LaIrAl3 (space group I4mm)
functional: DFT (r2SCAN)
R at λ = 450 nm: 47 %
R at λ = 550 nm: 56 %
R at λ = 633 nm: 57 %
R at λ = 650 nm: 57 %